| Compound | Symmetry | System | Functional | Result |
|---|---|---|---|---|
| Mg8LaZn4 | C2/m | Li substituting for Mg (12-fold site), 1 in 16 | r²SCAN | lattice constant a 11.19 Å; lattice constant b 9.798 Å; lattice constant c 5.446 Å; mean distance from the doped site to its 12 nearest neighbours 3.011 Å; change in volume per atom -0.793 % |
| Pd$_7$Te$_3$ | C2/m | - | r²SCAN | colour CIELAB (L*) 80; colour CIELAB (a*) 0.00; colour CIELAB (b*) 6; colour CIELAB (C*) 6 |
| Al$_4$CO$_4$ (aluminum tetraoxycarbide) | Cmc2$_1$ | neutral C vacancy (V$_\text{C}$), C-rich | r²SCAN | defect formation energy 4.61 eV |
| OsNa$_3$Br$_8$ | C222 | - | r2SCAN+rVV10 | electrons per atom (filled shells, Os 5d) 6.1; band centre from the Fermi level (filled shells, Os 5d) -4.17 eV; electrons per atom (filled shells, Br 4p) 5.4; band centre from the Fermi level (filled shells, Br 4p) -2.18 eV |